First-principles data

PBEsol gives TaRuCo2 [P4/mmm] a lowest optical phonon frequency at Γ (imaginary shown as negative) of 141.9 1/cm, an e-ph resistivity at 300 K (I ∥ ab) of 17.84 μΩ cm, an e-ph resistivity at 300 K (I ∥ c) of 13.85 μΩ cm, an EPC constant λ of 0.441 and an electronic MFP λe (T = 300 K) of 5.557 nm. PBEsol predicts that ScInN2 [P4/mmm] (at 6 GPa) has a lowest optical phonon frequency at Γ (imaginary shown as negative) of 155.3 1/cm, a Tr(κL)/3 at 300 K of 22.17 W/m-K, a κL perpendicular to c at 300 K of 23.42 W/m-K, a c-axis κ_lat at 300 K of 19.68 W/m-K and a mean κ_lat of the monoisotopic crystal at T = 300 K of 22.20 W/m-K. LDA gives ScCl3 [R-3] a lowest optical phonon frequency at Γ (imaginary shown as negative) of 87.84 1/cm. MACE-MPA-0 (machine-learned potential) predicts that Al3O4 [Imma] (remark: doubtful: it relaxed to a cell whose proportions differ from the given one's by over 8%) has a lowest optical phonon frequency at Γ (imaginary shown as negative) of 203.1 1/cm. GFN1-xTB (tight binding) gives Ni3Si [Pm-3m] (uniaxially strained by -1.6% along [111]) a lowest optical phonon frequency at Γ (imaginary shown as negative) of -51.02 1/cm. PBEsol predicts that Ir2RhAg [P3m1] has a lowest optical phonon frequency at Γ (imaginary shown as negative) of 68.00 1/cm, an e-ph resistivity at 300 K (I ∥ ab) of 7.510 μΩ cm, an e-ph resistivity at 300 K (I ∥ c) of 11.31 μΩ cm, an EPC constant λ of 0.333 and an electronic MFP λe (T = 300 K) of 7.838 nm. PET-OMAD-S (machine-learned potential) predicts that Zn3In2 [R-3m] has a lowest optical phonon frequency at Γ (imaginary shown as negative) of 43.32 1/cm. PBEsol predicts that HfTiNbN3 [I4mm] has a lowest optical phonon frequency at Γ (imaginary shown as negative) of 131.9 1/cm. MACE-MPA-0 (machine-learned potential) gives Pb2BiTaO6 [Fm-3m] a lowest optical phonon frequency at Γ (imaginary shown as negative) of -209.8 1/cm. PBEsol predicts that HgF2 [Fm-3m] (at 6 GPa) has a lowest optical phonon frequency at Γ (imaginary shown as negative) of 226.2 1/cm, a Tr(κL)/3 at 300 K of 4.203 W/m-K and a mean κ_lat of the monoisotopic crystal at T = 300 K of 4.207 W/m-K. PBEsol gives Sc2AlN3 [P-3m1] a lowest optical phonon frequency at Γ (imaginary shown as negative) of 185.7 1/cm, a Tr(κL)/3 at 300 K of 22.84 W/m-K, a κL perpendicular to c at 300 K of 23.36 W/m-K, a c-axis κ_lat at 300 K of 21.78 W/m-K and a mean κ_lat of the monoisotopic crystal at T = 300 K of 22.84 W/m-K. PBEsol gives ScAlN2 [R3m] a lowest optical phonon frequency at Γ (imaginary shown as negative) of 161.6 1/cm, a Tr(κL)/3 at 300 K of 76.66 W/m-K, a κL perpendicular to c at 300 K of 91.15 W/m-K, a c-axis κ_lat at 300 K of 47.66 W/m-K and a mean κ_lat of the monoisotopic crystal at T = 300 K of 76.71 W/m-K. PBE predicts that Li2MnCoP2 [P-4m2] (biaxial ε∥ = -0.5%, (001) plane) has a lowest optical phonon frequency at Γ (imaginary shown as negative) of 233.4 1/cm. PBEsol gives SnSi5 [P3m1] a lowest optical phonon frequency at Γ (imaginary shown as negative) of 65.95 1/cm. PBEsol predicts that PtRhCu2 [I-4m2] has a lowest optical phonon frequency at Γ (imaginary shown as negative) of 140.3 1/cm. PBEsol gives ZnO (uniaxially strained by +1% along [0001]) a lowest optical phonon frequency at Γ (imaginary shown as negative) of 94.78 1/cm, a Tr(κL)/3 at 300 K of 48.20 W/m-K, a κL perpendicular to c at 300 K of 45.81 W/m-K, a c-axis κ_lat at 300 K of 52.97 W/m-K and a mean κ_lat of the monoisotopic crystal at T = 300 K of 53.55 W/m-K. In the lab, unstrained ZnO (P63mc) shows a thermal conductivity of 54 W/(m K) (single crystal, along c, 300 K). In the lab, unstrained ZnO (wurtzite, P63mc) shows a thermal conductivity of 0.54 W/(cm K) (approximate value) and a thermal conductivity of 60 W/(m K) (in the basal plane). PBEsol predicts that TiNi2Sn [Fm-3m] has a lowest optical phonon frequency at Γ (imaginary shown as negative) of 116.3 1/cm. PBEsol gives TaRuRhCo [Pmmm] (uniaxially strained by -3% along [010]) a lowest optical phonon frequency at Γ (imaginary shown as negative) of 138.3 1/cm. PET-OMat-S (machine-learned potential) gives half-Heusler HfNiSi (pressure: 4 GPa) a lowest optical phonon frequency at Γ (imaginary shown as negative) of 250.0 1/cm, a Tr(κL)/3 at 300 K of 38.57 W/m-K and a mean κ_lat of the monoisotopic crystal at T = 300 K of 39.31 W/m-K. LDA predicts that ScInO3 [R3c] (biaxial ε∥ = -4.5%, (0001) plane) has a lowest optical phonon frequency at Γ (imaginary shown as negative) of 146.4 1/cm. r²SCAN gives HfTaNb2N4 [P-6m2] a lowest optical phonon frequency at Γ (imaginary shown as negative) of 83.02 1/cm. PBE predicts that alpha-WC has a lowest optical phonon frequency at Γ (imaginary shown as negative) of 579.1 1/cm. PET-OMat-S (machine-learned potential) predicts that Pd2AgSn [P-6m2] has a lowest optical phonon frequency at Γ (imaginary shown as negative) of 119.1 1/cm. SevenNet-0 (machine-learned potential) gives Mg5Cu2O7 [C2/m] a lowest optical phonon frequency at Γ (imaginary shown as negative) of 126.2 1/cm. PET-OMAD-S (machine-learned potential) gives ZrTaGe2 [R-3m] a lowest optical phonon frequency at Γ (imaginary shown as negative) of 120.2 1/cm. PET-MAD-S 1.6 (machine-learned potential) gives NbRu2 [I4/mmm] a lowest optical phonon frequency at Γ (imaginary shown as negative) of 99.80 1/cm. r²SCAN gives NiSi2 [Fm-3m] (at 8 GPa) a lowest optical phonon frequency at Γ (imaginary shown as negative) of 347.0 1/cm, an EPC constant λ of 0.248 and an electronic MFP λe (T = 300 K) of 15.68 nm. PET-OMAD-S (machine-learned potential) predicts that AlAs (uniaxially strained by +0.8% along [001]) has a lowest optical phonon frequency at Γ (imaginary shown as negative) of 348.3 1/cm, a Tr(κL)/3 at 300 K of 63.80 W/m-K, a κL perpendicular to c at 300 K of 63.00 W/m-K, a c-axis κ_lat at 300 K of 65.41 W/m-K and a mean κ_lat of the monoisotopic crystal at T = 300 K of 63.80 W/m-K. Measurements on unstrained AlAs (F-43m) find a thermal conductivity of 0.8 W/(cm K) (300 K) and a thermal conductivity of 0.91 W/(cm K). Measurements on unstrained AlAs (zincblende, F-43m) find a thermal conductivity of 91 W/(m K) (298 K). MACE-MPA-0 (machine-learned potential) gives antifluorite Mg2Sn [Fm-3m] (pressure: 3 GPa) a lowest optical phonon frequency at Γ (imaginary shown as negative) of 209.8 1/cm. PBEsol gives HfSiC2 [P3m1] (pressure: 6 GPa) a lowest optical phonon frequency at Γ (imaginary shown as negative) of 159.6 1/cm, a Tr(κL)/3 at 300 K of 36.97 W/m-K, a κL perpendicular to c at 300 K of 45.36 W/m-K and a mean κ_lat of the monoisotopic crystal at T = 300 K of 37.91 W/m-K. r²SCAN gives TiTaRe2 [P4mm] a lowest optical phonon frequency at Γ (imaginary shown as negative) of 110.7 1/cm, an e-ph resistivity at 300 K (I ∥ ab) of 9.660 μΩ cm, an e-ph resistivity at 300 K (I ∥ c) of 12.09 μΩ cm, an EPC constant λ of 0.294 and an electronic MFP λe (T = 300 K) of 11.58 nm. PBEsol gives TlSbO3 [R-3] a lowest optical phonon frequency at Γ (imaginary shown as negative) of 54.77 1/cm.